{"compound": "a-W₀.₆₄Y₀.₃₆", "method": "r2SCAN meta-GGA", "remark": "a learned potential made the glass; the alloy has partly unmixed; this method failed its lab check", "total thermal conductivity at 300 K [W/(m K)]": 4.46, "electronic thermal conductivity at 300 K [W/(m K)]": 4.03, "vibrational thermal conductivity at 300 K [W/(m K)]": 0.43}